DFT results

compound	space group	method	result
tetragonal Sc3Au2In	P4/mmm	r2SCAN-L	volume of the unit cell (Z = 1) 123.1 Å³; volume per atom 20.52 Å³
orthorhombic LaPtSn	Cmc21	r2SCAN	volume of the unit cell (24 atoms) 595.2 Å³
tetragonal TiSn2O6	P42/mnm	r2SCAN	volume of the unit cell 207.5 Å³; number of atoms in the cell 18
Ta2Te	P-3m1	LDA	volume of the unit cell (Z = 3) 173.6 Å³
cubic BaCd	Pm-3m	PBEsol	volume of the unit cell (Z = 1) 71.31 Å³
monoclinic Ca2HfZrP4	P2/m	PET-OMat-S (machine-learned potential)	volume of the unit cell (8 atoms) 169.0 Å³; volume per atom 21.12 Å³
monoclinic Sc2CoAs	P21/m	r2SCAN	volume of the unit cell 139.9 Å³; number of formula units Z 2; volume per atom 17.49 Å³
trigonal V2ZnSn2	P3m1	r2SCAN	volume of the unit cell 1156 Å³; number of atoms in the cell 60; volume per atom 19.27 Å³
hexagonal RbZn4As3	P63/mmc	r2SCAN+rVV10	volume of the unit cell 354.2 Å³; number of formula units Z 2
orthorhombic AuBiOTe	Cmme	r2SCAN	volume of the unit cell (16 atoms) 349.2 Å³
orthorhombic Dy3GaS6	Cmc21	HSE06+D3	volume of the unit cell (Z = 4) 869.2 Å³; volume per atom 21.73 Å³
orthorhombic CaMnGaO4	Pmc21	r2SCAN+U	volume of the unit cell (28 atoms) 295.4 Å³; volume per atom 10.55 Å³